DFT results

| Crystal | Symmetry | Theory | Total spin moment [μB/formula unit] |
|---|---|---|---|
| LiMgZnAlTe4 | I-4 | r²SCAN+rVV10 | 0.00 |
| Ru3AlB2 | Pmm2 | DFT (r2SCAN) | 0.00 |